First-principles data

formula  symmetry  theory  result
Ba2TlNbO6  C2/m  MACE-MPA-0 (machine-learned potential)  volume of the unit cell (Z = 2) 313.5 Å³; volume per atom 15.67 Å³
GdBiO4  C2/c  r2SCAN meta-GGA  volume of the unit cell (Z = 4) 325.9 Å³; volume per atom 13.58 Å³
ordered SrSe0.75Te0.25  I4/mmm  PET-MAD-S 1.6 (machine-learned potential)  volume of the unit cell (16 atoms) 519.7 Å³
HgCdTeSe  R3m  r²SCANh  volume of the unit cell (hexagonal axes) 383.0 Å³; number of formula units Z 3
AgCuAl2  Fm-3m  DFT-LDA  volume of the unit cell 225.8 Å³; number of formula units Z 4
stannite Cu2ZnGeSe4  I-42m  r²SCAN+rVV10  volume of the unit cell (16 atoms) 343.4 Å³
perovskite SrTaNO2  I4/mcm  MACE-MPA-0 (machine-learned potential)  volume of the unit cell (Z = 4) 267.3 Å³
TaO  Pm-3m  r2SCAN meta-GGA  volume of the unit cell 74.52 Å³; number of formula units Z 3; volume per atom 12.42 Å³
YZrZnCd  I4/mmm  r2SCAN meta-GGA  volume of the unit cell 353.1 Å³; number of atoms in the cell 16; volume per atom 22.07 Å³
CdHg2Zn2S5  I-4m2  HSE06 hybrid DFT  volume of the unit cell 466.3 Å³; number of formula units Z 2
HfSnS3Te  P3m1  vdW-DF-C09  volume of the unit cell (Z = 1) 145.4 Å³; volume per atom 24.24 Å³
GeBi4Te7  P-3m1  r²SCAN+rVV10  volume of the unit cell (12 atoms) 401.7 Å³; volume per atom 33.47 Å³
FeAl2  Fddd  PET-OMat-S (machine-learned potential)  volume of the unit cell (24 atoms) 307.9 Å³
Ba2TaNbO7  Amm2  SevenNet-l3i5 (machine-learned potential)  volume of the unit cell (44 atoms) 678.5 Å³
MgScAu2Si2  P-6m2  r²SCAN+SOC  volume of the unit cell (6 atoms) 104.3 Å³
CsTlTiF6  P312  vdW-DF3-opt2  volume of the unit cell (9 atoms) 193.6 Å³
NbSi4C5  R3m  MACE-MPA-0 (machine-learned potential)  volume of the unit cell (hexagonal axes) 340.0 Å³; number of atoms in the cell 30; volume per atom 11.33 Å³
CaCdMg10  P6/mmm  PET-OMAD-S (machine-learned potential)  volume of the unit cell 305.1 Å³; number of atoms in the cell 12
Bi3In4S10  P-1  r²SCAN+rVV10  volume of the unit cell 1563 Å³; number of formula units Z 4
TiRuAl2  F-43m  DFT (PBEsol)  volume of the unit cell 227.2 Å³; number of formula units Z 4
ZnSe  R3m  SevenNet-0 (machine-learned potential)  volume of the unit cell (hexagonal axes) 568.2 Å³; number of atoms in the cell 24; volume per atom 23.67 Å³
Cd2SeTe  R3m  WC  volume of the unit cell (hexagonal axes) 375.4 Å³; number of formula units Z 3; volume per atom 31.29 Å³
NbZrCN  P4/mmm  DFT-LDA  volume of the unit cell 45.08 Å³; number of atoms in the cell 4
AlOCl  Pmmn  PBE+D3(BJ)  volume of the unit cell 89.59 Å³; number of atoms in the cell 6
Tl2CuCrBr6  Fm-3m  r²SCAN+U+rVV10  volume of the unit cell 1070 Å³; number of formula units Z 4
VRhSi  Pnma  r2SCAN meta-GGA  volume of the unit cell (Z = 4) 165.0 Å³
Cr4Fe2AlGa  Pmmn  r2SCAN meta-GGA  volume of the unit cell 181.8 Å³; number of formula units Z 2; volume per atom 11.36 Å³
C8H10ClNO  P-1  HSE06+D3  volume of the unit cell 394.3 Å³; number of formula units Z 2; volume per atom 9.388 Å³
Ru2Co2PdNi3  Pmm2  PET-OMat-S (machine-learned potential)  volume of the unit cell (8 atoms) 98.21 Å³
Ag2ZrP2  P-3m1  WC  volume of the unit cell (Z = 1) 90.36 Å³
Ba2ZnWO6  Fm-3m  r2SCAN meta-GGA  volume of the unit cell (40 atoms) 537.2 Å³
MoHfS4  Cmmm  PET-OMat-S (machine-learned potential)  volume of the unit cell (12 atoms) 251.1 Å³